Crystal, Symmetry, Functional, "Minimum waveguide pitch (two guides, λ = 532 nm) [nm]"
rhombohedral TiZr3O4S4, R3, "MPB, on r²SCAN with the gap of HSE06", 499